DFT results

## Zr4Ta4Rh (I4/mmm)
HSE12s results
cell volume (18 atoms): 347.0 Å³

## RhCuAg4 (Pmmm)
N12 results
volume of the conventional unit cell: 93.86 Å³
number of atoms in the cell: 6
volume per atom: 15.64 Å³

## rock-salt hafnium nitride
DFT-PBEsol results
unit cell volume (8 atoms): 91.53 Å³

## zinc-blende SnGe
WC results
cell volume V: 229.3 Å³
number of formula units Z: 4

## rhombohedral zinc germanium nitride (ZnGeN2) (R3m, #160)
PET-MAD-S 1.6 (machine-learned potential) results
conventional cell volume (hexagonal axes): 138.3 Å³
number of formula units Z: 3

## Mo3Pt5 (Pmm2)
DFT (r2SCAN) results
unit-cell volume (Z = 1): 122.6 Å³

## monoclinic Rb5AgC2O6F2 (Pm, #6)
HISS+SOC results
unit cell volume: 298.1 Å³
number of formula units Z: 1

## rhombohedral Sb2SeTe2 (R-3m, #166)
PBE+D3(BJ) results
cell volume V (hexagonal axes): 887.8 Å³
number of formula units Z: 6